Computed values

[r²SCAN] Al2AgCu2 [#127]: resistivity times mean free path along worst axis = 16.1 ×10⁻¹⁶ Ω m²
[r²SCAN] Y(HCO2)3 (yttrium(III) formate) [#160]: electrons per atom (filled shells, O 2p) = 4.7, band centre from the valence band top (filled shells, O 2p) = -3.22 eV